monoclinic ZnCr2O7 (zinc bichromate) (P2_1) / r2SCAN meta-GGA / hole effective mass along b: 6.1 m₀ / hole effective mass at 18 degrees from the crystallographic c direction: 6.6 m₀ / valence-band hole effective mass at an angle of 18° to the reciprocal axis a*: 32 m₀
monoclinic Ga7BN8 (Cm), chromium atom occupying a gallium lattice site (CrGa), 4b site (0.34, 0.24, 0.17) / HSE06 hybrid DFT / emission FWHM at 300 K for electron capture in charge state +1: 0.65 eV